Formula; Method; Remark; Result
WTeS/MoSe2 heterobilayer; r2SCAN+rVV10 with HSE06 band edges; this method failed a lab check: barrier for holes; Ev(MoSe2) - Ev(WTeS) 0.390 eV
arsenene/GeH heterobilayer; r2SCAN+rVV10 with HSE06 band edges; this method failed a lab check: barrier for holes; Ev(GeH) - Ev(arsenene) 0.567 eV
MoSi2N4/ZrSeS heterobilayer; r2SCAN+rVV10 with HSE06 band edges; this method failed a lab check: barrier for holes; Ev(ZrSeS) - Ev(MoSi2N4) -0.308 eV
MoSSe on ZrS2; r2SCAN+rVV10 with HSE06 band edges; this method failed a lab check: barrier for holes; Ev(ZrS2) - Ev(MoSSe) -1.369 eV
Sb2Te3/SnS heterobilayer; r2SCAN+rVV10 with HSE06 band edges; this method failed a lab check: barrier for holes; Ev(SnS) - Ev(Sb2Te3) -0.00408 eV
SnSe2 on ZrNCl; r2SCAN+rVV10 with HSE06 band edges; this method failed a lab check: barrier for holes; Ev(ZrNCl) - Ev(SnSe2) -0.901 eV
PbFI/PdSe2 heterobilayer; r2SCAN+rVV10 with HSE06 band edges; this method failed a lab check: barrier for holes; Ev(PdSe2) - Ev(PbFI) 1.03 eV
antimonene/ZrNBr heterobilayer; r2SCAN+rVV10 with HSE06 band edges; this method failed a lab check: barrier for holes; Ev(ZrNBr) - Ev(antimonene) -2.181 eV